Computed values

crystal & symmetry & method & volume of the conventional unit cell [Å³] & number of formula units Z \\
\hline
Cr1 La1 O3 & Pnma & r2SCAN meta-GGA & 234.8 & 4 \\